First-principles data

formula; symmetry; case; functional; remark; result
NiMgBaF6; #163; -; r²SCAN+U; -; "nearest-neighbour bond length d(Mg–F) 1.99 Å; nearest-neighbour bond length d(Ni–F) 2.01 Å; nearest-neighbour bond length d(Ba–F) 2.61 Å"
Pt2PdNi; #123; -; r2SCAN; -; "μ_Ni 1.11 μ_B; μ_Pd 0.28 μ_B; μ_Pt 0.39 μ_B"
MoPt2-type Pt2V; -; under biaxial strain of -1% in the (001) plane; HSE06; -; lowest optical phonon frequency at Γ (imaginary shown as negative) 112.5 cm^-1
amorphous Si0.74Sr0.26O1.74; -; -; r²SCAN+rVV10; a learned potential made the glass; density ρ 2.97 g/cm^3
IrRuO4; #65; neutral vacancy on the O sublattice (V_O), 4i, frac. coords. 0 0.31 0, μ_O at the O-rich limit; r2SCAN; -; "formation energy before relaxation 4.14 eV; change in net magnetic moment 0.1 μ_B"
CaSrSi; #62; -; r2SCAN; -; "modulus of the calcium nuclear quadrupole coupling e²Qq/h 0.820 MHz; highest zero-field quadrupole resonance frequency of the Ca nuclei 0.174 MHz; Si-site Vzz -0.47 ×10²¹ V/m²; (Vxx − Vyy)/Vzz at the Si site 0.84"
LaPt3Sn; P4mm; -; r2SCAN; -; "bandwidth of hyperbolic dispersion 0.00 eV; average imaginary part of the interband relative permittivity (800–2500 nm) 27"
GaZn3Hf2; #69; -; r2SCAN; -; "modulus of rigidity 86.1 GPa; Young's modulus 210 GPa; ν 0.22; density ρ 10.4 g/cm^3; bulk modulus of elasticity 126 GPa; universal anisotropy index A^U 0.15"
cubic Li2O(111)/orthorhombic Mg2PN3(100) junction; -; -; r²SCAN+rVV10 with HSE06 band edges; -; "valence band offset ΔEv (positive if lower in the substrate) -1.79 eV; conduction band offset ΔEc (positive if lower in the substrate) -0.277 eV"
PtLa2Ge3; #164; -; r2SCAN; -; "modulus of rigidity 56 GPa; Young's modulus 139 GPa"
orpiment (As2S3); P21/c; at 300 K; r²SCAN+rVV10; -; "frequency at 50% cumulative lattice thermal conductivity 47 cm^-1; frequency at 90% cumulative lattice thermal conductivity 99 cm^-1"
AlFe4Hf3; #123; -; r2SCAN; -; ρλ along the worst axis 99.1 ×10⁻¹⁶ Ω m²
Pb2SeTe; #166; -; r²SCAN+SOC; doubtful: it includes the strain energy of another functional's geometry; total energy with respect to the Imma-ordered phase -13.79 meV/atom
I41/amd Mo2N(101) on R-3m RbErO2(10-14); -; -; r²SCAN+rVV10 with HSE06 band edges; "this method failed a lab check: a barrier's change between two metals on one substrate; 4f levels left out"; "Schottky barrier height for electrons 1.16 eV; Schottky barrier height for holes 3.93 eV"
C18H18Bi2Br6S4; #2; -; r²SCAN+rVV10; -; "hydrostatic pressure coefficient of the energy gap 23.7 meV/GPa; calculated volume deformation potential of the band gap aV -0.25 eV; bulk modulus of elasticity 10.7 GPa"
β-RbSiH3; -; -; r2SCAN; -; "energy above the ground-state hull 42 meV/atom; cohesive energy per atom 2.67 eV per atom; density ρ 2.11 g/cm^3"
Mg2SeTe; #122; -; PBEsol; -; mean atomic volume 29.5 Å³ per atom
Ge4As2Te7; #166; -; r²SCAN+rVV10; -; "As-site Vzz -1.24 ×10²¹ V/m²; (Vxx − Vyy)/Vzz at the As site 0.00; modulus of the arsenic nuclear quadrupole coupling e²Qq/h 9.34 MHz; highest zero-field quadrupole resonance frequency of the As nuclei 4.67 MHz"
WMoS3Se; Cm; neutral Mo interstitial, 36-atom cell, from the pure elements; rVV10; -; energy of formation 3.86 eV
RhY2Sb; #38; -; r2SCAN; -; "volume-specific absorption cross-section σ_abs/V of a small sphere in H₂O (400–700 nm) 15 μm²/μm³; volume-specific absorption cross-section σ_abs/V of a small sphere in H₂O (700–1350 nm) 5.8 μm²/μm³"
(100)-oriented WNb4Si3 surface; #140; -; r2SCAN; -; workfunction 4.24 eV
Sn4Co; #142; -; r²SCAN+rVV10; -; D(E) averaged from about 0.4 eV below to about 0.4 eV above EF 0.409 states/eV per atom
a-ZrO2–Sr3Nb interface; -; -; r²SCAN with HSE06 band edges; "a learned potential made the glass; doubtful"; Schottky barrier height for holes 4.355 eV
ZrUN2; #166; -; r2SCAN; -; E_f -1.79 eV per atom